Simulation summary

1. NbSe3 (No. 11): DFT-PBE net magnetic moment 0.00 μB per formula unit
2. NiVOSeBr (No. 59): DFT-r2SCAN (remark: the magnetic order is undecided) magnetic moment per formula unit 3.21 μB
3. PdNi2Zn (No. 123): v2-sregTM (remark: another spin order may be lower) magnetic moment 1.23 μB/formula unit
4. LaU2Se4 (I-42d): DFT-PBE net moment per formula unit 6.90 μB
5. V3Mn4Si (No. 47): DFT-r2SCAN (remark: doubtful; another spin order may be lower) total magnetic moment 4.98 μB per formula unit
6. Fe2Co4ZnSi (No. 166): DFT-r2SCAN (remark: another spin order may be lower) magnetic moment 10.17 μB/formula unit
7. Li2Ag3FeF8 (R-3m): PBE+U (remark: another spin order may be lower) net moment 5.00 μB/formula unit
8. LaBeB3O7 (No. 7): DFT-HSE06 net moment per formula unit 0.00 μB
9. Co21Cd2B6 (Fm-3m): DFT-PBE (remark: another spin order may be lower) magnetic moment per formula unit 23.8 μB
10. PbInTeI (No. 160): r2SCAN+rVV10 net moment 0.00 μB per formula unit
11. Cu2GaVS4 (I-4): WC (remark: another spin order may be lower) net moment per formula unit 2.0 μB
12. Cs6NbSb3 (No. 11): r2SCAN+rVV10 magnetic moment per formula unit 0.00 μB
13. BaSrMg4N4 (No. 164): DFT-r2SCAN magnetic moment per formula unit 0.00 μB
14. Sb4AsTe7 (No. 164): optB86b-vdW total spin moment 0.00 μB per formula unit
15. FeCrO3(PO4) (No. 1): r2SCAN+U magnetic moment per formula unit 0.00 μB
16. CaRhIn2 (No. 62): DFT-r2SCAN net magnetic moment per formula unit 0.00 μB
17. TiW2O8 (No. 15): r2SCANh total spin moment 0.00 μB per formula unit
18. Sm2O2(O2) (P-3m1): DFT-r2SCAN (remark: 4f moments left out) magnetic moment per formula unit 0.00 μB
19. L10 NiFe (No. 123): DFT-PBEsol total spin moment 3.15 μB/formula unit
20. Ti2Fe3Be (No. 194): DFT-r2SCAN magnetic moment 3.07 μB per formula unit
21. Hf2TaOs (No. 225): DFT-r2SCAN magnetic moment 0.00 μB per formula unit
22. SrTi2O5 (Cmcm): DFT-r2SCAN magnetic moment 0.00 μB per formula unit
23. Rb2PdF5 (No. 123): DFT-r2SCAN net moment per formula unit 0.00 μB
24. GaAlN2 (No. 26): DFT-PBE net magnetic moment 0.00 μB per formula unit